Simulation summary

| Crystal | Space group | Theory | Result |
|---|---|---|---|
| Sc₂RuGe | F4̄3m, no. 216 | r2SCAN, harmonic | upper-to-lower edge frequency ratio of the lowest phonon band gap (r2SCAN, 1 if no gap) 1; zero-point energy (r2SCAN) 32.5 meV per atom; phonon entropy at 298 K calculated with r2SCAN 134.4 J/(mol K) |
| Cr2V4S9 | C2/c | DFT (r2SCAN) | convex hull distance ΔE_hull 37 meV per atom; cohesive energy (E_coh) 4.62 eV per atom; DOS(E_F) 0.40 per eV per atom; bare Sommerfeld coefficient 14.1 mJ/(mol K²); calculated density 3.83 g/cc |
| RhPd₂Cu₉ | P4/mmm, no. 123 | DFT (r2SCAN) | convex hull distance ΔE_hull 18 meV per atom; cohesive energy (E_coh) 4.11 eV per atom; DOS(E_F) 0.51 per eV per atom; bare Sommerfeld coefficient 14.5 mJ/(mol K²); calculated density 9.98 g/cc |
| Ag₂B₂Se₃S | C2, no. 5 | DFT (r2SCAN) | S_vib at 50 K 40.0 J/(mol K); S_vib at 100 K 96.0 J/(mol K); S_vib at 200 K 184.0 J/(mol K); S_vib at 298 K 248.0 J/(mol K); S_vib at 600 K 375.2 J/(mol K); S_vib at 1000 K 474.4 J/(mol K) |